Calculated properties

cubic KHgF3(100) on top of NaCl-type NaI(100) by r2SCAN+rVV10 → ideal work of separation (W_sep) 0.91 J m-2, shortest distance across the interface 2.27 Å, interface dipole -1.19 eV
Ca3PdIn3Ge2 (P-62m, #189) by DFT (r2SCAN) → DOS at the Fermi level 0.25 per eV per atom
alpha-As, two-dimensional crystal, 3-layer by r2SCAN+D3(BJ) → cleavage energy E_cl 0.51 J m-2
CaNb2O4 (Pbcm, #57), calculated at 600 K by DFT (r2SCAN) → 50% thermal conductivity accumulation frequency 109 1/cm, 90% thermal conductivity accumulation frequency 272 1/cm
C12H16OSi (P21, #4) by r2SCAN+rVV10 shifted to the HSE06 gap → photon energy hν at the 1 per micron onset of direct absorption 3.96 eV, calculated optical absorption onset relative to E_g 0.02 eV, photon energy hν at the 10 per micron onset of direct absorption 4.09 eV, direct absorption coefficient at 589 nm 0.00 per μm, ideal solar conversion efficiency of a 0.5 micron thick PV cell without phonon-assisted absorption 0.0 %
Cd4SnS3Se2 (Imm2, #44) by PET-OMAD-S (machine-learned potential) → bulk modulus B_0 69 GPa
Tl2CoCl4 (P21/m, #11) by r2SCAN+U+rVV10 → electron DOS effective mass 11 m0, 300 K effective density of conduction-band states N_C 9.4e+20 cm^-3, energy of the next same-spin conduction band above the lowest conduction band 0.01 eV, hole effective mass m_p* 4.0 m0, effective hole mass for density of states calculations 5.0 m0, 300 K effective density of valence-band states N_V 2.8e+20 cm^-3
KAg2PTe4 (I-42m, #121) by PBEsol+D3(BJ) (remark: doubtful: it relaxed to a cell whose proportions differ from the given one's by over 8%) → atomic volume 28.3 Å³/atom
polar orthorhombic HfO2 (Pca21, #29), W_Hf by hybrid DFT (HSE06) (remark: some electrons of W_Hf(-4) may be the host's own) → net spin moment at charge -4 0 μ_B
ZrPdPtZn (I-4m2) by DFT (r2SCAN) → Zn 3d electron count per atom (filled states) 10, barycentre of the filled part of the Zn 3d band referenced to the Fermi energy -7.71 eV
beta-W, tellurium dissolved at low concentration by DFT (r2SCAN) (remark: it replaces W) → solution enthalpy referenced to the pure solute element 2.91 eV, solute misfit volume 3.4 Å³ per solute atom
AgAlO2 (I-42d, #122) by DFT (r2SCAN) → electron DOS effective mass 0.37 m0, 300 K effective density of conduction-band states N_C 5.7e+18 cm^-3, energy of the next conduction band above the lowest one 4.67 eV, hole effective mass m_p* 3.2 m0, effective hole mass for density of states calculations 12 m0, 300 K effective density of valence-band states N_V 1.1e+21 cm^-3